Simulation summary

Formula, Space group, Functional, Cell volume [Å³], Number of atoms in the cell
monoclinic YLaSeS, "Cm, No. 8", r²SCAN+SOC, 197.4, 8